{"formula": "AlMo5", "sg": "Cmmm", "xc": "PBEsol", "polycrystalline longitudinal sound velocity [km s⁻¹]": 6.210, "aggregate shear-wave velocity VS [km s⁻¹]": 3.025, "Debye temperature derived from elastic moduli [K]": 408.9}
{"formula": "B4N2PAs", "sg": "P3m1", "case": "at 12 GPa", "xc": "PET-OMat-S (machine-learned potential)", "min. optical phonon freq. at Γ (imag. as negative) [cm⁻¹]": 129.4}
{"formula": "K2Hg2Cd4Te7", "sg": "P42nm", "xc": "HSE06", "calculated VBM–CBM gap [eV]": 1.75}
{"formula": "Rh2Sb", "sg": "Pnma", "xc": "r²SCAN", "C11 [GPa]": 200, "C12 [GPa]": 154, "C13 [GPa]": 133, "C22 [GPa]": 289, "C23 [GPa]": 164, "C33 [GPa]": 298}
{"formula": "Rh2Ni9Co", "sg": "P4/mmm", "xc": "r²SCAN", "C11 [GPa]": 308, "C12 [GPa]": 173, "C13 [GPa]": 180, "C33 [GPa]": 306, "C44 [GPa]": 143, "C66 [GPa]": 131}
{"formula": "V5Cr", "sg": "Cmmm", "xc": "r²SCAN", "C_abs/V of a small sphere in water (400–700 nm) [μm²/μm³]": 10, "C_abs/V of a small sphere in water (700–1350 nm) [μm²/μm³]": 5.3}
{"formula": "SnAg2BaSe3S", "sg": "P1", "case": "n-type carriers", "xc": "r2SCAN + SOC", "remark": "The undoped crystal's own electrons and holes change the coefficient by 10 μV/K or more up to 10¹⁸ per cm³ at 600 K and up to 10¹⁹ at 900 K, and the second set's often at heavier doping and lower temperature too. Those values hang on the gap, and on giving electrons and holes the same relaxation time. r2SCAN usually makes a gap too narrow. HSE06 gives these bands a gap of 0.98 eV", "S (300 K, doping 1e+18 cm⁻³) [μV K⁻¹]": -338, "S (300 K, doping 1e+19 cm⁻³) [μV K⁻¹]": -156, "S (300 K, doping 1e+20 cm⁻³) [μV K⁻¹]": -47, "S (300 K, doping 1e+21 cm⁻³) [μV K⁻¹]": -48}
{"formula": "ZrNBr/PbI2 bilayer", "xc": "HSE06 with r2SCAN's spin-orbit shift", "calculated bandgap of PbI2 [eV]": 2.54, "calculated bandgap of ZrNBr [eV]": 2.58}
{"formula": "V2CaO6", "sg": "C2/m", "case": "vacancy on the O sublattice, 4i site at (0.09, 0, 0.73)", "xc": "HSE06", "remark": "further charges may be stable", "E(+/2+) - E_VBM [eV]": 1.93, "E_CBM - E(+/2+) [eV]": 2.57}
{"formula": "Bi2MgSr2", "sg": "Cmc2_1", "case": "holes", "xc": "HSE06 + SOC", "S (300 K, doping 1e+18 cm⁻³) [μV K⁻¹]": 371, "S (300 K, doping 1e+19 cm⁻³) [μV K⁻¹]": 196, "S (300 K, doping 1e+20 cm⁻³) [μV K⁻¹]": 76}
{"formula": "Mn2BaGe2", "sg": "I4/mmm", "xc": "r²SCAN", "density [g cm⁻³]": 5.94, "formation energy with respect to competing phases [meV per atom]": -67, "atomisation energy per atom [eV atom⁻¹]": 3.74, "DOS(EF) [per eV per atom]": 0.17}
{"formula": "SnPd3Sc", "sg": "Cmcm", "xc": "r²SCAN", "ωp [eV]": 4.69, "rms electron group velocity at EF [×10⁵ m/s]": 5.82, "product of electrical resistivity ρ and carrier mean free path λ [×10⁻¹⁶ Ω m²]": 13.7, "lowest plasma frequency ωp [eV]": 3.19, "largest intraband plasma frequency [eV]": 5.37, "ρλ along the most favorable axis [×10⁻¹⁶ Ω m²]": 10.7}
{"formula": "Zr2HfN", "sg": "Cmc2_1", "xc": "r2SCAN+rVV10", "net spin moment [μ_B/atom]": 0.00}
{"formula": "KLiIrCl6", "sg": "P-31c", "xc": "HSE06", "size of the largest magnetic moment inside any iridium atomic sphere [Bohr magnetons]": 0.59}
{"formula": "Zr2SSe2Te", "sg": "P3m1", "xc": "r2SCAN+D3(BJ)", "volume [Å³/atom]": 26.1}
{"formula": "Ag2PbSnBr6", "sg": "R-3", "xc": "r2SCAN+rVV10", "minimum silver–bromine bond distance d_min [Å]": 2.85, "minimum tin–bromine bond distance d_min [Å]": 2.96, "minimum lead–bromine bond distance d_min [Å]": 3.02}